AgHgAl$_{2}$O$_{4}$ (P-6m2, #187); vdW-DF-C09; unit-cell volume 93.30 Å³; number of formula units Z 1
BaCuB$_{2}$O$_{5}$ (C2, #5); r2SCAN; unit-cell volume (Z = 2) 236.9 Å³; volume per atom 13.16 Å³
NiCo$_{3}$ (Pm-3m, #221); PBEsol; unit-cell volume 41.51 Å³; number of atoms in the cell 4
ordered Hf$_{0.5}$Zr$_{0.5}$SiO$_{4}$ (C2/m, #12); r2SCAN; unit-cell volume (24 atoms) 305.9 Å³
Ta$_{3}$N$_{2}$ (Cmcm, #63); r2SCAN; unit-cell volume 247.2 Å³; number of formula units Z 4
LiSrLaF$_{6}$ (P3, #143); HSE06; unit-cell volume (Z = 1) 120.8 Å³
TiNbCN (P4/mmm); PBE; unit-cell volume (4 atoms) 42.34 Å³
Hf$_{3}$SnSe$_{8}$ (R-3m, #166); rev-vdW-DF2; unit-cell volume (hexagonal axes, Z = 3) 934.1 Å³
V$_{2}$Co$_{3}$ (Cmcm, #63); r2SCAN; unit-cell volume (Z = 4) 224.5 Å³; volume per atom 11.23 Å³
Ba2MgBi2 (Cmc21); r2SCAN; unit-cell volume 812.3 Å³; number of formula units Z 4; volume per atom 40.61 Å³
ordered LaTa$_{0.5}$Nb$_{1.5}$Ru$_{3}$ (I4mm, #107); PBEsol; unit-cell volume 420.5 Å³; number of atoms in the cell 24; volume per atom 17.52 Å³
KPtS$_{6}$I (P312, #149); PET-OMat-S (machine-learned potential); unit-cell volume 256.1 Å³; number of formula units Z 1
ScHf$_{2}$As (Cmcm, #63); HSE06; unit-cell volume (16 atoms) 329.5 Å³; volume per atom 20.59 Å³
Tl$_{2}$Ge$_{2}$Cl$_{3}$Br$_{3}$ (P-4m2, #115); PET-OMat-S (machine-learned potential); unit-cell volume 317.1 Å³; number of formula units Z 1; volume per atom 31.71 Å³
ordered Hf$_{0.25}$Ti$_{0.75}$As$_{0.5}$P$_{0.5}$ (P3m1, #156); PET-MAD-S 1.6 (machine-learned potential); unit-cell volume (8 atoms) 134.7 Å³; volume per atom 16.84 Å³
Au4AgIn2Sn (Pmm2); PET-OMAD-S (machine-learned potential); unit-cell volume 158.3 Å³; number of formula units Z 1